Computed values

[r²SCAN+rVV10 with HSE06 band edges] MgAg(110) on top of Li3P(0001) (remark: this method failed a lab check: a barrier's change between two metals on one substrate): electron barrier height = 0.18 eV, hole barrier height = 1.10 eV
[r²SCAN+rVV10 with HSE06 band edges] single-layer GaTe on a Sc(10-10) electrode (remark: the sheet didn't stay whole; this method failed a lab check: a barrier's change between two contacts, against spectra): electron barrier height = 1.162 eV, hole barrier height = 0.96 eV
[r²SCAN+rVV10 with HSE06 band edges] P63/mmc V2AlC(0001) on Fm-3m Ar(100) (remark: this method failed a lab check: a barrier's change between two metals on one substrate): electron barrier height = 3.57 eV, hole barrier height = 6.84 eV
[r²SCAN with HSE06 band edges] RhSi contact on GaP(110) (remark: this method failed a lab check: a barrier's change between two contacts on one III–V crystal; this method failed a lab check: a barrier's change between two nitrides or other such compounds on Si or Ge): electron barrier height = 1.25 eV, hole barrier height = 0.99 eV
[r²SCAN with HSE06 band edges] CrB contact on AlN(000-1) (remark: this method failed its lab check): electron barrier height = 2.23 eV, hole barrier height = 3.38 eV
[r²SCAN+rVV10 with HSE06 band edges] P42/mnm MoO2(001) on Fmmm Cs2P3(001) (remark: this method failed a lab check: a barrier's change between two metals on one substrate): electron barrier height = 1.32 eV, hole barrier height = 0.07 eV
[r²SCAN+rVV10 with HSE06 band edges] LaAlO3(11−20)–Rh(111) interface: electron barrier height = 2.09 eV
[r²SCAN with HSE06 band edges] RhSb contact on InGaP2(001) (remark: this method failed its lab check): electron barrier height = 0.93 eV, hole barrier height = 0.80 eV